Simulation summary

AMSET (on r²SCAN's bands) predicts that rhombohedral Mg₂HgCdTe₄ in R3m, #160 has an electron mobility μn in the solar cell of 432.3 cm²/(V s) and a hole mobility μp in the solar cell of 106.0 cm²/(V s).